Simulation summary

- Pd2Pt4Sb (P1): DFT (r2SCAN) dNN(Pd–Sb) 2.71 Å, dNN(Pt–Sb) 2.73 Å, distance between nearest platinum atoms 2.74 Å, dNN(Pd–Pt) 2.76 Å, distance between nearest palladium atoms 2.77 Å
- Ba2MgPd4Sn3 (P-4m2): DFT (r2SCAN) dNN(Pd–Sn) 2.70 Å, dNN(Mg–Pd) 2.74 Å, dNN(Ba–Pd) 3.56 Å
- Ag3Bi4S8 (C2/m): DFT (r2SCAN) dNN(Ag–S) 2.69 Å, dNN(Bi–S) 2.75 Å
- Zr2Co3Sn2 (R3m): DFT (r2SCAN) dNN(Zr–Co) 2.64 Å, dNN(Co–Sn) 2.65 Å
- Sr2BiV3O11 (P-1): DFT (r2SCAN) dNN(V–O) 1.65 Å, dNN(Bi–O) 2.20 Å, dNN(Sr–O) 2.44 Å
- WCrSi2 (P4mm): DFT (r2SCAN) dNN(Cr–Si) 2.46 Å, dNN(W–Si) 2.55 Å
- FeCrGeSe4 (P4122): DFT (r2SCAN) dNN(Fe–Se) 2.42 Å, dNN(Cr–Se) 2.53 Å, dNN(Ge–Se) 2.64 Å
- C10H18Cu3N4O16P4 (P-1): r2SCAN+rVV10 dNN(Cu–O) 1.92 Å
- YRh3 (P6_3/mmc): DFT (r2SCAN) distance between nearest rhodium atoms 2.60 Å, dNN(Y–Rh) 2.99 Å
- Sr2PdHfO6 (Fm-3m): DFT (r2SCAN) dNN(Pd–O) 1.97 Å, dNN(Hf–O) 2.04 Å, dNN(Sr–O) 2.84 Å
- SrAs2O6 (P63/mcm): DFT (r2SCAN) dNN(As–O) 1.84 Å, dNN(Sr–O) 2.52 Å
- Li4NiPdGe2 (P-4m2): DFT (r2SCAN) dNN(Li–Ge) 2.49 Å, dNN(Ni–Ge) 2.49 Å, distance between nearest lithium atoms 2.53 Å, dNN(Li–Pd) 2.59 Å
- ThInH (Cmcm): DFT (r2SCAN) dNN(Th–H) 2.44 Å, distance between nearest indium atoms 2.80 Å
- SmCuSb2 (P4/nmm): DFT (r2SCAN) dNN(Cu–Sb) 2.65 Å, distance between nearest antimony atoms 3.03 Å, dNN(Sm–Sb) 3.20 Å
- Sc3Mg3PdPt2 (P-62m): DFT (r2SCAN) dNN(Mg–Pd) 2.63 Å, dNN(Mg–Pt) 2.73 Å, dNN(Sc–Pt) 2.88 Å
- Y3CSb (P4/mbm): DFT (r2SCAN) dNN(Y–C) 2.45 Å, dNN(Y–Sb) 3.21 Å
- pyrite-type PdN2: DFT (r2SCAN) distance between nearest nitrogen atoms 1.21 Å, dNN(Pd–N) 2.22 Å
- Ta3Al (Cmcm): DFT (r2SCAN) dNN(Ta–Al) 2.77 Å, distance between nearest tantalum atoms 2.82 Å
- 1T-PtS2 (P-3m1): r2SCAN+rVV10 dNN(Pt–S) 2.39 Å
- Mg8Ir4B (Fd-3m): DFT (r2SCAN) dNN(Ir–B) 2.05 Å, dNN(Mg–B) 2.63 Å, dNN(Mg–Ir) 2.70 Å
- IrTe3 (P2_1/c): r2SCAN+rVV10 dNN(Ir–Te) 2.58 Å
- NiPd3 (P4/mmm): DFT (r2SCAN) dNN(Ni–Pd) 2.57 Å, distance between nearest palladium atoms 2.75 Å
- Ag5Au2Zn (Pbam): DFT (r2SCAN) dNN(Au–Zn) 2.77 Å, distance between nearest silver atoms 2.84 Å
- C16H38I2N4O2 (P-1): r2SCAN+rVV10 dNN(H–O) 0.97 Å, dNN(H–N) 1.03 Å, dNN(C–H) 1.09 Å, dNN(C–N) 1.28 Å, dNN(H–I) 2.55 Å